Calculated properties

With r²SCAN, we obtain for Sr2Pd6Ge [#12] an energy above the convex hull of 24 meV/atom, an E_coh of 4.17 eV/atom, an electronic DOS g(E_F) of 0.25 per eV per atom, a bare linear specific-heat coefficient γ_b of 5.31 mJ/(mol K²) and a mass density of 8.57 g/cm3.